chalcopyrite GaAs₀.₅P₀.₅ (I4̄2d), (110) face, top layer Ga₂AsP, then Ga₂AsP, from the bulk band edges by r²SCAN -> surface IP 5.30 eV
As₂Te₃, isolated sheet by LDA -> IP 5.14 eV
CuO₄Se (P2₁/m), (101̄) face, top layer a half-occupied layer of Cu, then O, from the bulk band edges by r²SCAN -> surface IP 7.43 eV
hexagonal perovskite Ba₅O₁₅Ta₄, (0001) face by r²SCAN -> surface IP 4.97 eV
ordered Ga₁.₅Al₀.₅O₃ (P1̄), (011) face, top layer Ga, then O, from the bulk band edges by r²SCAN -> surface IP 8.20 eV
IrO₄Y (P2₁/c), (101̄) face, top layer 2 O, then O, from the bulk band edges by HSE -> surface IP 6.71 eV
Nb₂S₁₁Tl₄ (P1̄), (110) face, top layer TlS₃, then Tl, from the bulk band edges by HSE -> surface IP 5.28 eV
Cl₆CsHgIn (P312), (112̄0) face, 10.1 Å film by r²SCAN -> surface IP 7.73 eV
Ba₂O₆SrW (C2/m), (111̄) face, top layer O, then SrWO₂, from the bulk band edges by r²SCAN -> surface IP 5.50 eV
CaPbSr (Pnma), (100) face by r²SCAN -> surface IP 2.41 eV
Ge₃Ni₂O₈ (C2/m), (110) face, top layer O, then O and Ni, from the bulk band edges by HSE -> surface IP 8.26 eV
C₂KN₅O₂ (P2₁/c), (103̄) face by r²SCAN -> surface IP 6.34 eV